DFT results

formula  space group  theory  remark  magnetic moment per formula unit [μB]
filled skutterudite PrFe4P12  -  revPBE+D3  4f moments left out  0.00
VIBr3  Pmn21  r2SCAN+U+rVV10  -  1.0
Mn2CoPO7  Cm  PBE+U  -  0.00
RbGeTaS5  P-1  r2SCAN+rVV10  -  0.00
L12 Fe3Ga  Pm-3m, cubic  DFT-LDA  -  6.64
GdPd5Cd4  P4/m, tetragonal  r²SCAN  -  7.2
Tl4GdTe3  I4/mcm, tetragonal  r²SCAN  -  7.4
MgNbCo2  P4/mmm  r²SCAN  -  0.00